Simulation summary

a film of fcc Rh(111) on hexagonal TaSi2(0001) was studied in r2SCAN+rVV10, where its work of separation equals 5.91 J/m², its shortest distance across equals 2.41 Å and its contact potential equals 0.899 eV. Within r2SCAN, Na2SiS3 (space group P21/c) is found to have a mean Bader basin volume (Na) of 10.1 Å³, a mean Bader basin volume (Si) of 5.8 Å³ and a mean Bader basin volume (S) of 36.7 Å³. the barium tin vanadium fluoride BaSnVF6 (space group P1, no. 1) was studied in r2SCAN+U, where its net moment equals 0.33 μB per atom. Sr3CaBr8 (space group I4/mmm) (+3% uniaxial strain along [001]) was studied in HSE06, where its theoretical band gap equals 5.03 eV. Within r2SCAN, intermetallic ScCu4Zn2Al (space group R-3m, no. 166) is found to have a resistivity times mean free path along worst axis of 11.3 ×10⁻¹⁶ Ω m². Within r2SCAN+rVV10 with HSE06 band edges, a bcc Na(111)/rhombohedral RbTmO2(0001) Schottky contact (remark: this method failed a lab check: a barrier's change between two metals on one substrate; 4f levels left out) is found to have an electron barrier of 4.36 eV and a hole barrier of 0.761 eV. Within HSE06, intermetallic BaAu (space group Pnma, no. 62) (remark: doubtful: it includes the strain energy of another functional's geometry) is found to have an energy of formation of -0.70 eV per atom. Al2BaSe2S2 (space group Cccm, no. 66) (300 K) was studied in r2SCAN+rVV10, where its frequency below which heat is carried (50%) equals 42 cm-1 and its frequency below which heat is carried (90%) equals 157 cm-1. Within PBEsol, intermetallic MgY6Ru5 (space group Immm, no. 71) is found to have a density of states within about 0.4 eV of the Fermi level of 0.640 states/eV per atom, a shear modulus (Hill average) of 43.93 GPa, a Young's modulus (Hill average) of 115.9 GPa, a Poisson's ratio (Hill average) of 0.319, a longitudinal speed of sound in a polycrystal of 4.713 km/s and a transverse speed of sound in a polycrystal of 2.429 km/s. BaCu3O4 (space group Cmmm) was studied in HSE06 (remark: doubtful), where its net moment equals 0.12 μB per atom. Within r2SCAN+rVV10, amorphous Hf–La–Si–Al–O–N (23.3 at.% Hf, 9.2 at.% La, 5.6 at.% Si, 2 at.% Al, 29.9 at.% O and 29.9 at.% N) (remark: a learned potential made the glass) is found to have a harmonic heat capacity (500 K) of 0.336 J/(g K) and a harmonic heat capacity (600 K) of 0.348 J/(g K). Mg2MnP2O8 (space group P21/c, no. 14) was studied in r2SCAN+U, where its nearest neighbours (P–O) equals 1.53 Å, its nearest neighbours (Mg–O) equals 1.96 Å and its nearest neighbours (Mn–O) equals 2.13 Å.